Calculated properties

r2SCAN+rVV10 run on Cu1 Gd1 I1 (space group C2/m, #12) finished: unit cell volume (Z = 4) = 335.4 Å³
r2SCAN+rVV10 run on Fe1 Li1 Si1 (space group P2_1/m, #11) finished: volume of the unit cell = 80.34 Å³, number of atoms in the cell = 6, volume per atom = 13.39 Å³
HSE03 run on ordered Ta0.25Nb1.75Mo (space group I4/mmm, #139) finished: unit cell volume = 406.5 Å³, number of atoms in the cell = 24
DFT (r2SCAN) run on Li2 Ni1 O3 (space group Immm, #71) finished: conventional cell volume (12 atoms) = 93.96 Å³
PET-MAD-S 1.6+D3(BJ) (machine-learned potential) run on TeSe2 (space group C2) (remark: doubtful: it relaxed to a cell whose proportions differ from the given one's by over 8%) finished: unit cell volume (6 atoms) = 172.8 Å³, volume per atom = 28.81 Å³
DFT (PBEsol) run on MgZnSe2 (space group R-3m) finished: cell volume V (hexagonal axes) = 231.6 Å³, number of formula units Z = 3
r2SCAN0 run on ordered HgGe0.5Si0.5Sb2 (space group I-4, #82) finished: unit cell volume = 482.7 Å³, number of atoms in the cell = 16
r2SCANh run on RbInH2 (space group Cmcm) finished: cell volume V (Z = 4) = 379.2 Å³, volume per atom = 23.70 Å³
r2SCAN+rVV10 run on H4 N1 O2 Sb1 (space group P2_1/c, #14) finished: unit-cell volume (32 atoms) = 318.1 Å³
rSCAN run on C1 Co3 Pd1 (space group Pm-3m, #221) finished: cell volume = 54.92 Å³, number of formula units Z = 1, volume per atom = 10.98 Å³
DFT (r2SCAN) run on Ag2SnSe2S (space group Cmc21) finished: cell volume (Z = 4) = 638.4 Å³
rigid-ion Morse (force field) run on SnO2 (tin dioxide) (space group I4/m, #87) finished: cell volume V (Z = 8) = 361.2 Å³, volume per atom = 15.05 Å³